First-principles data

Compound & Space group & Method & Result \\
\hline
potassium actinium aluminum selenide K2AcAlSe4 & P2/m & r2SCAN+SOC & volume of the conventional unit cell (8 atoms) 237.7 Å³ \\
SrLuPd2Ag intermetallic & Pmmn & DFT-r2SCAN & volume of the conventional unit cell 224.0 Å³; number of formula units Z 2; volume per atom 22.40 Å³ \\